At the DFT-r2SCAN level, BaNd$_{2}$ZnO$_{5}$ in I4/mcm (at T = 300 K) shows a κ$_{L}$ along a in a single 100 nm grain of 2.4 W/mK, an intragrain lattice thermal conductivity along b for a grain size of 100 nm of 2.4 W/mK and a lattice thermal conductivity κ$_{L}$ of an individual 100 nm crystallite along the c axis of 2.5 W/mK.